Q: What does rev-vdW-DF2 give for InAlGe₂ [P4/mmm]?
A: The unit cell volume (4 atoms) is 83.25 Å³.